[r2SCAN meta-GGA] InRh in P4/mmm, #123: unit cell volume = 32.90 Å³, number of formula units Z = 1, volume per atom = 16.45 Å³
[r²SCAN+U] PtNi2Na2O6 in C2/m, #12: cell volume = 247.3 Å³, number of formula units Z = 2